First-principles data

crystal  space group  functional  result
ZrFeIrGa  F-43m, #216  DFT (r2SCAN)  unit-cell volume (Z = 4) 245.9 Å³; volume per atom 15.37 Å³
CsC  Immm  DFT-PBEsol  unit-cell volume (Z = 4) 267.8 Å³
KLi2VSe4  I-42m, #121  PET-MAD-S 1.6+D3(BJ) (machine-learned potential)  unit-cell volume 397.3 Å³; number of formula units Z 2
GeS  P3m1  r²SCAN+rVV10  unit-cell volume (2 atoms) 47.14 Å³
RuBe5  F-43m  DFT (r2SCAN)  unit-cell volume 209.8 Å³; number of formula units Z 4; volume per atom 8.740 Å³
SrZn2N2  P-3m1, #164  hybrid DFT (HSE06)  unit-cell volume 67.20 Å³; number of formula units Z 1
TaZr4TiN6  P4mm  DFT-PBEsol  unit-cell volume (12 atoms) 134.3 Å³
CaNi2In2  C2/m, #12  DFT (r2SCAN)  unit-cell volume (Z = 2) 200.5 Å³; volume per atom 20.05 Å³
IrCoNi2Si4  Pm, #6  PET-OMat-S (machine-learned potential)  unit-cell volume (Z = 1) 101.4 Å³; volume per atom 12.67 Å³
CdCl2  R-3m  vdW-DF-cx  unit-cell volume (hexagonal axes, Z = 3) 221.9 Å³
Cu12Zn6Ge5TeSe24  C2, #5  hybrid DFT (HSE06)  unit-cell volume (96 atoms) 2165 Å³
B3 BeSe  -  rev-vdW-DF2  unit-cell volume (8 atoms) 137.7 Å³
NbCr3C3  R3m, #160  DFT (r2SCAN)  unit-cell volume (hexagonal axes, Z = 3) 222.2 Å³
cubic K2SnCl6  Fm-3m  DFT-PBEsol  unit-cell volume (Z = 4) 984.3 Å³
TaMo2Si3C6  P3m1, #156  DFT (r2SCAN)  unit-cell volume (Z = 1) 141.4 Å³; volume per atom 11.78 Å³
rock-salt RbBr  Fm-3m  RPBE  unit-cell volume 381.7 Å³; number of atoms in the cell 8
VS2  R-3m, #166  rev-vdW-DF2  unit-cell volume (hexagonal axes, Z = 6) 303.8 Å³
InTe  C2/m, #12  optB88-vdW  unit-cell volume 872.7 Å³; number of formula units Z 12
cubic BaNbO3  -  DFT-PBEsol  unit-cell volume 67.85 Å³; number of atoms in the cell 5
In3NbO4  Imm2, #44  MACE-MPA-0 (machine-learned potential)  unit-cell volume 310.7 Å³; number of atoms in the cell 16
Ti2Li  I4/mmm  DFT (LDA)  unit-cell volume (6 atoms) 100.6 Å³
SrNb2O6  P-31m  PET-OMat-S+D3(BJ) (machine-learned potential)  unit-cell volume (Z = 1) 131.4 Å³; volume per atom 14.60 Å³
CsYCdSe3  Cmcm, #63  vdW-DF-cx  unit-cell volume 733.0 Å³; number of formula units Z 4
TaMo  I41/amd, #141  DFT-PBEsol  unit-cell volume 260.7 Å³; number of formula units Z 8; volume per atom 16.29 Å³
rutile VO2  -  DFT-PBEsol  unit-cell volume 57.73 Å³; number of formula units Z 2
Sr2Pt2Pd2P3  I-4m2, #119  DFT-PBEsol  unit-cell volume (18 atoms) 331.8 Å³; volume per atom 18.43 Å³
Ca3W2N6  I4/mmm, #139  DFT-PBEsol  unit-cell volume 292.8 Å³; number of atoms in the cell 22
Pt4Cu3Sn  I4/mmm, #139  hybrid DFT (HSE06)  unit-cell volume (Z = 2) 231.5 Å³
PtNi3Ge2Si2  Pm  DFT-PBE  unit-cell volume 110.4 Å³; number of formula units Z 1; volume per atom 13.80 Å³
YCuMgS3  Cmcm, #63  hybrid DFT (HSE06)  unit-cell volume 433.4 Å³; number of atoms in the cell 24
Ta2Be  I4/mcm  DFT-PBE  unit-cell volume 178.8 Å³; number of formula units Z 4; volume per atom 14.90 Å³
AgInW2O8  P2/c, #13  hybrid DFT (HSE06)  unit-cell volume (Z = 2) 306.5 Å³